ScAgSnS4 [Imma] by SOGGA11 → volume of the unit cell (28 atoms) 656.7 Å³
Cs2S2O6 [P6_3mc] by r2SCAN+rVV10 → volume of the unit cell 384.2 Å³, number of formula units Z 2, volume per atom 19.21 Å³